formula  space group  theory  result
fluorite CaF2  -  PET-MAD-S 1.6 (machine-learned potential)  volume of the unit cell (12 atoms) 162.0 Å³
GeSi7  Pm  r2SCAN  volume of the unit cell 163.1 Å³; number of formula units Z 1
GaAgP2S6  Pbca  r2SCAN+rVV10  volume of the unit cell (Z = 8) 1806 Å³; volume per atom 22.58 Å³
sillimanite (Al2SiO5)  Pnma  SevenNet-0 (machine-learned potential)  volume of the unit cell 342.8 Å³; number of atoms in the cell 32